Compound, Space group, System, Theory, Remark, Surface energy γ [J m-2]
LiZnP, P63/mmc, (0001) surface, r2SCAN meta-GGA, perhaps lowered by a distortion, 0.81
tetragonal TmCuAs₂, P4/nmm, "(100) face, TmCuAs₂ termination above TmCuAs₂", r2SCAN meta-GGA, -, 1.26
orthorhombic FeSb₂, Pnnm, "(001) face, t_film = 7.8 Å", DFT (PBEsol), doubtful, 1.30
tetragonal AgCu₂AsTe₄, I4̄, (110) face, r2SCAN meta-GGA, -, 0.28
tetragonal LuCrCoSi₂, P4/nmm, (103) face, r2SCAN meta-GGA, -, 1.75
orthorhombic Ca₂NbO₄, Pbam, (111) face, r2SCAN meta-GGA, -, 0.97
orthorhombic Gd₂WO₆, P2₁2₁2₁, "(001) face, O termination above O, O and W", r2SCAN meta-GGA, -, 1.17
Y3InO, Pm-3m, "(111) surface, ending in half a plane of O over Y3In", r2SCAN meta-GGA, -, 1.05